{"formula": "In2 Mg2 Pd1", "sg": "P4/mmm", "xc": "r2SCAN+rVV10", "energy of formation [eV per atom]": -0.35}
{"formula": "Mg1 Ru2 Si1", "sg": "Fm3̄m", "xc": "DFT (r2SCAN)", "energy of formation [eV per atom]": -0.36}
{"formula": "YMn6GaGe5", "sg": "P-6m2", "xc": "DFT (r2SCAN)", "energy of formation [eV per atom]": -0.29}
{"formula": "Hf1 Mn1 Sb2", "sg": "P3̄m1", "xc": "r2SCAN+rVV10", "energy of formation [eV per atom]": -0.45}
{"formula": "Ca4 O5 Pb1", "sg": "P2₁/m", "xc": "r2SCAN+rVV10", "energy of formation [eV per atom]": -2.84}
{"formula": "La1 Na1 O4 V1", "sg": "Cmcm", "xc": "r2SCAN+U", "energy of formation [eV per atom]": -2.86}
{"formula": "Au1 F3 V2", "sg": "I4/mmm", "xc": "r2SCAN+U", "energy of formation [eV per atom]": -1.58}
{"formula": "Y2MgNiCd", "sg": "Cmcm", "xc": "DFT (r2SCAN)", "energy of formation [eV per atom]": -0.27}
{"formula": "B2 Ir1 Os1 Y1", "sg": "F222", "case": "spin-restricted", "xc": "DFT (r2SCAN)", "energy of formation [eV per atom]": -0.72}
{"formula": "ordered GaI₀.₅Cl₃.₅", "sg": "C2", "xc": "r2SCAN+rVV10", "energy of formation [eV per atom]": -1.11}
{"formula": "YbO", "sg": "Fm-3m", "xc": "DFT-PBE", "energy of formation [eV per atom]": -2.82}
{"formula": "Os1 Re1 Ta2", "sg": "Fm3̄m", "xc": "DFT-PBE", "energy of formation [eV per atom]": -0.34}